When Sc2MgAu3 [P-3m1] is calculated with r2SCAN, the ρλ product along the least favorable axis is 15.1 ×10⁻¹⁶ Ω m².
When Cu$_{2}$Pt [C2/m] is calculated with r2SCAN, the ρλ product along the least favorable axis is 12.0 ×10⁻¹⁶ Ω m².
When Ce2AsBr2 [P-3m1] is calculated with r2SCAN+rVV10, the computed band gap is 0.00 eV.
When Pd$_{2}$NiSb$_{4}$ [C2/m] is calculated with r2SCAN, the unscreened Drude plasma energy is 5.61 eV, the lowest of the three principal unscreened plasma energies is 4.56 eV, the energy of the lowest-lying plasmon is 16.30 eV, the plasmonic figure of merit −ε′/ε″ at 633 nm is 0.36, the solar energy absorption of an opaque layer is 31 % and the T$_{lum}$ (film thickness 10 nm) is 19 %.
We ran r2SCAN+rVV10 on TlCeAgS3 [Cmcm] and found that its computed band gap is 0.72 eV.
We ran r2SCAN with HSE06 band edges on Si on Ga's site in SrGa2O4 [P21/c] (site 4e at 0.26 0.61 0.93, in the growth that favours it most) (remark: further charges may be stable) and found that its formation energy with the Fermi level at midgap is -0.63 eV.
When Hf3VSe7Te [P3m1] is calculated with rev-vdW-DF2, the volumetric mass density is 7.196 g/cc, the average distance from each atom to its closest neighbor is 2.648 Å, the lattice parameter along the a axis is 3.692 Å, the unit cell dimension c is 24.76 Å and the average V-site bond length (6 nearest neighbors) is 2.637 Å.
When amorphous Co66Nb18Ta16 is calculated with r2SCAN (remark: a learned potential made the glass; this method failed its lab check), the phononic thermal conductivity k$_{ph}$ at 300 K is 0.71 W/(m K).
When Al$_{3}$In$_{4}$P$_{6}$Sb [Cm] (+4.5% shear strain between [001] and [010]) is calculated with PBEsol, the lowest q = 0 optical phonon frequency ν$_{opt}$ (minus sign if imaginary) is 50.52 cm⁻¹.
We ran r2SCAN on Nb2VMo5 [I4/mmm] and found that its elastic stiffness C11 is 432 GPa, its elastic stiffness C12 is 145 GPa, its elastic stiffness C13 is 145 GPa, its elastic stiffness C33 is 429 GPa, its elastic stiffness C44 is 74.1 GPa and its elastic stiffness C66 is 74.7 GPa.
We ran r2SCAN+U+rVV10 on MoFr$_{2}$Cl$_{6}$ [Fm-3m] and found that its conduction-band effective mass is 11.00 m₀.
We ran r2SCAN on CaSr$_{2}$TeO$_{6}$ [Fm-3m] and found that its energy spacing of the two uppermost valence bands is 0.00 eV.